| Formula | Space group | System | Theory | Remark | Result | lab value |
|---|---|---|---|---|---|---|
| I-42d CuInTe2(110) on F-43m CdSe(110) | - | - | r2SCAN+rVV10 | - | valence-band edge of the film above that of the substrate 1.22 eV | - |
| hexagonal Mo<sub>2</sub>GaC (0001)/cubic BaMoO<sub>3</sub> (100) | - | - | r2SCAN+rVV10 | - | work of separation W<sub>sep</sub> 3.21 J/m²; shortest interatomic distance across the interface 2.08 Å; ΔΦ (film relative to the substrate) 1.51 eV | - |
| Rb<sub>2</sub>GeCl<sub>5</sub>F | I4mm | - | r2SCAN+rVV10 shifted to the HSE06 gap | - | refractive index perpendicular to the c axis at 589 nm 1.74; c-axis refractive index at 589 nm 1.71 | - |
| copper manganese hafnium sulfide CuMnHfS<sub>4</sub> | Imma | T = 600 K | r2SCAN | - | κ<sub>L</sub> along a in a single 100 nm grain 1.6 W/(m·K); b-axis κ<sub>ph</sub> within one 100 nm crystallite 1.2 W/(m·K); lattice thermal conductivity κ<sub>L</sub> of an individual 100 nm crystallite along the c axis 0.95 W/(m·K) | - |
| BaTi<sub>2</sub>As<sub>2</sub>O | P4/mmm | (100)-oriented surface, terminated by a half layer of TiAs<sub>2</sub>, with BaTiO beneath | r2SCAN | - | work function φ 3.89 eV | - |
| tantalum germanide Ta<sub>5</sub>Ge<sub>3</sub> | I4/mcm | - | r2SCAN | - | C<sub>11</sub> 401 GPa; C<sub>12</sub> 144 GPa; C<sub>13</sub> 117 GPa; C<sub>33</sub> 345 GPa; C<sub>44</sub> 85.1 GPa; C<sub>66</sub> 124 GPa | - |
| calcium gallium phosphide CaGa<sub>2</sub>P<sub>2</sub> | P6<sub>3</sub>/mmc | point defect V<sub>Ca</sub>, under the most favorable growth conditions for the defect | r2SCAN with HSE06 band edges | further charges may be stable | defect formation energy at mid-gap -0.04 eV | - |
| Ca-Pd-Al compound Ca<sub>3</sub>Pd<sub>2</sub>Al<sub>9</sub> | Immm | - | r2SCAN | - | resistivity × MFP, worst axis 24.1 ×10⁻¹⁶ Ω m² | - |
| Y-Co-Cu compound Y<sub>5</sub>Co<sub>4</sub>Cu | P4/mmm | - | PBEsol | without LO-TO splitting | maximum zone-center phonon frequency (no LO-TO splitting) 209 cm⁻¹ | - |
| InSn<sub>2</sub>Te<sub>2</sub>I | Cmcm | (130)-oriented surface | r2SCAN+rVV10 | - | surface energy γ 0.29 J/m² | - |
| rubidium technetium oxide RbTcO<sub>3</sub> | P-1 | - | r2SCAN | - | average Rb Bader charge 0.90 e; average Tc Bader charge 2.09 e; average O Bader charge -1.00 e | - |
| Bi12GeO20 | I23 | interstitial Bi | r2SCAN with HSE06 band edges | further charges may be stable | emission FWHM at 300 K for hole capture in charge state +2 0.44 eV | - |
| Rh-Pt-In compound RhPt<sub>6</sub>In | C2/m | - | r2SCAN | - | heat of formation -0.18 eV/atom | - |
| LiCuO | I4/mmm | - | r2SCAN | - | Li root mean square displacement (1D RMSD) at 0 K 0.082 Å; Cu root mean square displacement (1D RMSD) at 0 K 0.047 Å; O root mean square displacement (1D RMSD) at 0 K 0.055 Å | - |
| Ca2LaAgSe4 | P2/m | - | HSE06+SOC | - | Seebeck coefficient along the most conductive principal axis at 900 K without doping -548 μV K⁻¹; thermopower S at 900 K (undoped, direction of second-highest electrical conductivity) -492 μV K⁻¹; intrinsic S at T = 900 K along the principal axis with the smallest σ 489 μV K⁻¹ | - |
| Mg4Pd3Pt2 | P-3m1 | - | r2SCAN | - | ratio of absorption cross-section to particle volume for a small sphere suspended in water at wavelengths of 400 to 700 nm 24 μm²/μm³; ratio of absorption cross-section to particle volume for a small sphere suspended in water at wavelengths of 700 to 1350 nm 4.4 μm²/μm³ | - |
| Ca-Au-Al compound CaAu<sub>2</sub>Al<sub>5</sub> | Immm | - | r2SCAN | - | C<sub>44</sub> 49.5 GPa; C<sub>55</sub> 44.0 GPa; C<sub>66</sub> 48.9 GPa | - |
| zirconium niobium nitride Zr<sub>2</sub>NbN | P6<sub>3</sub>/mmc | - | r2SCAN+D3(BJ)-ATM | - | heat of formation -0.88 eV/atom | - |
| Zr-Pt-Ag compound ZrPt<sub>2</sub>Ag | P4/mmm | - | r2SCAN | - | shortest Pt–Ag bond length 2.84 Å; shortest Zr–Pt bond length 2.84 Å | - |
| La2Cu2Zn | C2/c | - | r2SCAN | - | main component V<sub>zz</sub> of the EFG tensor at La 10.2 ×10²¹ V/m²; La quadrupolar asymmetry parameter η<sub>Q</sub> 0.35; magnitude of the La quadrupole coupling constant 50.8 MHz; highest nuclear quadrupole resonance frequency of lanthanum 10.8 MHz; main component V<sub>zz</sub> of the EFG tensor at Cu 6.19 ×10²¹ V/m²; Cu quadrupolar asymmetry parameter η<sub>Q</sub> 0.05 | - |
| cubic Au (111)/cubic GaSb (110) interface, fit 3 | - | - | r2SCAN+rVV10 with HSE06 band edges | this method failed a lab check: a barrier's change between two metals on one substrate | n-type Schottky barrier 0.437 eV; p-type Schottky barrier 0.178 eV | Au on GaSb: Schottky barrier for electrons = 0.6 eV (n-type, not corrected for image-force lowering, internal photoemission yield), Schottky barrier for holes = 0.1 eV (p-type) |
| Y-Sc-Sn compound YScSn<sub>2</sub> | Pmc2<sub>1</sub> | - | r2SCAN | - | unscreened Drude plasma energy 3.31 eV; lowest unscreened intraband plasma energy over electric-field directions 1.83 eV; position of the lowest plasmon resonance 13.95 eV; fraction of incident sunlight absorbed by an opaque specimen 51 %; visible transmittance T<sub>vis</sub> at a film thickness of 10 nm 28 %; energy width ΔE of the hyperbolic window 0.20 eV | - |
| amorphous Fe66Co14P10W10 | - | - | r2SCAN | a learned potential made the glass; some cells are partly ordered; this method failed its lab check | lattice thermal conductivity at 300 K 0.76 W/(m·K) | - |
| yttrium scandium aluminum nitride Y<sub>2</sub>ScAlN | P4/mmm | - | r2SCAN | - | K<sub>0</sub> 99 GPa | - |
| TiFe2Ir | F-43m | - | r2SCAN | - | heat of formation -0.43 eV/atom | - |
| YAcNpO6 | P-31c | - | r2SCAN+U | - | magnitude of the Np spin magnetic moment with spin-orbit coupling 0.97 μ_B; net spin moment with SOC 0.94 μB per formula unit | - |
| Au2Bi2ZrO4Se2 | I4/mmm | - | HLE17 | - | calculated direct gap E<sub>g</sub>,dir 1.035 eV | - |
| Fe-Pd-Au compound Fe<sub>2</sub>Pd<sub>8</sub>Au | C2/m | - | r2SCAN+SOC | - | μ<sub>orb</sub> of Au (spins ∥ b) 0.023 μ_B | - |
| Y6AlSe4 | Cmcm | - | r2SCAN+rVV10 | - | cell volume per atom 25.1 Å³/atom | - |
| amorphous Si0.7B0.3O1.85 on GaN | - | - | r2SCAN with hybrid band edges | a learned potential made the glass; this method failed a lab check: barrier for electrons | ΔE<sub>c</sub> (barrier for electrons) 4.29 eV | - |
| magnesium nickel hydride MgNi<sub>2</sub>H<sub>3</sub> | Cmce | - | r2SCAN | - | D(E<sub>F</sub>) 0.19 per eV per atom | - |
| Hf6RuSn2 | P-62m | - | r2SCAN | - | calculated energy gap 0.00 eV | - |